First-principles data

Within HSE, CuMg$_5$O$_6$ in C2/m, monoclinic (temperature: 300) (remark: without scattering by spins) is found to have a κ$_L$ along the highest-κ$_L$ direction (BTE, HSE06, 300 K) of 28.76 W/(m·K), a mean lattice contribution to the thermal conductivity at 300 K with all elements monoisotopic (Boltzmann equation, HSE06) of 21.59 W/(m·K), a BTE-calculated a-axis lattice thermal conductivity κ$_L$ at T = 300 K at the HSE06 level of 21.99 W/(m·K), a κ$_{lat}$ along the b axis at 300 K from the phonon Boltzmann equation in HSE06 of 28.76 W/(m·K) and a c-axis lattice thermal conductivity at 300 K from the Boltzmann transport equation with HSE06 of 10.06 W/(m·K).
CaPt4Ge2 in P42/mnm was studied in r²SCAN, where its density of electronic states at ε$_F$ equals 0.43 per eV per atom.
CaMg$_2$Au$_4$ in Immm, orthorhombic was studied in r²SCAN, where its average atomic basin volume of calcium from Bader analysis equals 13.4 Å3, its average atomic basin volume of magnesium from Bader analysis equals 6.3 Å3 and its average atomic basin volume of gold from Bader analysis equals 29.1 Å3.
C at the N position in Sr$_2$CaBN$_3$ in P4/mmm, tetragonal (Wyck. 2h, x/a = 0.5, y/b = 0.5, z/c = 0.34, allowed chemical potentials that minimize the defect's E$_f$) was studied in r2SCAN with HSE06 band edges, where its ΔH$_f$ (E$_F$ = E$_{VBM}$ + E$_g$/2) equals 1.38 eV.